According to HSE06, Y2CuAgC (P4/mmm, #123) has a conventional cell volume (5 atoms) of 95.49 Å³ and a volume per atom of 19.10 Å³. At the AM05 level, CuInSTe (I212121) shows a volume of the conventional unit cell of 411.1 Å³, a number of formula units Z of 4 and a volume per atom of 25.69 Å³. At the LDA level, GeBiSbTe4 (I-4m2, #119) shows a cell volume V of 441.1 Å³, a number of atoms in the cell of 14 and a volume per atom of 31.51 Å³. At the r2SCAN level, BaCd4Ge2 (Cmmm, #65) shows a volume of the unit cell (14 atoms) of 336.3 Å³. According to PET-MAD-S 1.6 (machine-learned potential), Ti3MgN2 (P63/mmc, #194) has a volume of the unit cell of 153.1 Å³ and a number of atoms in the cell of 12. According to PBE, WMo (R3, #146) has a conventional cell volume (hexagonal axes) of 388.4 Å³, a number of formula units Z of 12 and a volume per atom of 16.18 Å³. According to PBEsol, In3Ga2Al3P8 (Cm) has a volume of the conventional unit cell (32 atoms) of 706.3 Å³. According to PET-OMAD-S (machine-learned potential), Pb2AlNbO6 (P4/mmm, #123) has a cell volume V (Z = 1) of 121.4 Å³ and a volume per atom of 12.14 Å³. According to r2SCAN, Zn4SSe2Te (Amm2) has a conventional cell volume (16 atoms) of 370.9 Å³. According to MS1, Ti2Cu3Ag (P-6m2, #187) has a unit-cell volume of 83.53 Å³, a number of atoms in the cell of 6 and a volume per atom of 13.92 Å³. At the PET-OMat-S (machine-learned potential) level, CaPbTi2O6 (P4/mmm) shows a cell volume of 121.3 Å³, a number of atoms in the cell of 10 and a volume per atom of 12.13 Å³. At the r2SCAN+SOC level, Mo4VN4 (I4/m, #87) shows a unit cell volume (18 atoms) of 186.7 Å³ and a volume per atom of 10.37 Å³. According to rev-vdW-DF2, L12 TaRh3 (Pm-3m) has a unit cell volume (4 atoms) of 58.00 Å³ and a volume per atom of 14.50 Å³. At the PBEsol level, Sr2PdCuAs2 (Amm2, #38) shows a unit-cell volume of 271.1 Å³ and a number of formula units Z of 2. According to r2SCAN, B2 MgPd has a unit cell volume (Z = 1) of 31.40 Å³. At the PBE level, InAl2GaSb4 (Pmm2) shows a unit-cell volume (8 atoms) of 252.8 Å³. According to PBEsol, Pd2CoNiSn2Si2 (Pm, #6) has a conventional cell volume of 125.0 Å³, a number of atoms in the cell of 8 and a volume per atom of 15.63 Å³. At the r2SCAN level, CaAgTl (P-6m2) shows a cell volume (3 atoms) of 75.21 Å³ and a volume per atom of 25.07 Å³. According to PET-OMAD-S (machine-learned potential), Ta5Nb4 (Fmmm, #69) has a volume of the conventional unit cell (Z = 4) of 634.3 Å³. According to BEEF-vdW, Zn3In2S6 (P3m1, #156) has a unit cell volume of 248.7 Å³ and a number of atoms in the cell of 11. At the MACE-MPA-0 (machine-learned potential) level, SrS6 (C2/c, #15) shows a volume of the unit cell (28 atoms) of 775.2 Å³. At the SevenNet-l3i5 (machine-learned potential) level, NaMn2InTe4 (I-42m) shows a conventional cell volume of 562.3 Å³ and a number of formula units Z of 2. At the PBEsol level, Mg2HgZn3S6 (P3m1) shows a volume of the unit cell (Z = 1) of 255.2 Å³. According to r2SCAN+rVV10, Cs2Po (P42/mnm, #136) has a volume of the unit cell of 447.9 Å³, a number of atoms in the cell of 6 and a volume per atom of 74.65 Å³.